DFT results

We ran r2SCAN+rVV10, with faces that a learned potential relaxed and DFT didn't on Ba5Mo3S11 [Aem2, #39] and found that its nanoparticle formation energy ΔEf at a size of 5 nm, using slab models relaxed only with a machine-learned interatomic potential is -1.584 eV per atom.
We ran r2SCAN meta-GGA on Au5Ca4Ga3 [Cm, #8] and found that its resistivity × MFP, worst axis is 42.4 ×10⁻¹⁶ Ω m².